crystal  space group  case  functional  result
BaBe2N2  I4/mcm  temperature: 300 K  r2SCAN  median speed (heat carriers along the best direction) 4.2 km/s; median lifetime (heat carriers along the best direction) 3.0 ps
CuSeO4  P-1  at 300 K  r2SCAN  median speed (heat carriers along the best direction) 2.3 km/s
BaGaAlS4  P4/nbm  at 300 K  r2SCAN+rVV10  median speed (heat carriers along the best direction) 2.9 km/s; median lifetime (heat carriers along the best direction) 4.6 ps
Bi2NiO6  Pnnm  temperature: 600 K  r2SCAN+U  median speed (heat carriers along the worst direction) 1.8 km/s; median lifetime (heat carriers along the worst direction) 14 ps
GeAsTe  Pnna  temperature: 300 K  r2SCAN+rVV10  median speed (heat carriers along the best direction) 1.3 km/s; median lifetime (heat carriers along the best direction) 22 ps
V3WSe8  Cm  temperature: 600 K  r2SCAN+rVV10  median speed (heat carriers along the worst direction) 1.3 km/s; median lifetime (heat carriers along the worst direction) 37 ps
KSmS2  R-3m  temperature: 300 K  r2SCAN+rVV10  median speed (heat carriers along the worst direction) 1.7 km/s; median lifetime (heat carriers along the worst direction) 28 ps
TbBi2O4Br  P4/mmm  temperature: 300 K  r2SCAN  median speed (heat carriers along the worst direction) 1.5 km/s; median lifetime (heat carriers along the worst direction) 46 ps
Nb2NiSe2S4  C2/m  temperature: 300 K  r2SCAN+rVV10  median speed (heat carriers along the worst direction) 1.3 km/s; median lifetime (heat carriers along the worst direction) 61 ps
Sr3Pt2O6  C2/c  temperature: 300 K  r2SCAN  median speed (heat carriers along the worst direction) 1.7 km/s; median lifetime (heat carriers along the worst direction) 14 ps
gamma-calcium sulfate  P6422  temperature: 300 K  r2SCAN  median speed (heat carriers) 3.4 km/s
PtTe  R-3m  temperature: 600 K  r2SCAN+rVV10  median speed (heat carriers along the best direction) 1.3 km/s; median lifetime (heat carriers along the best direction) 20 ps